orthorhombic tetrafluorophosphorane (PHF<sub>4</sub>) in Pnma | r2SCAN+rVV10 | shear modulus 7 GPa | tensile modulus 18 GPa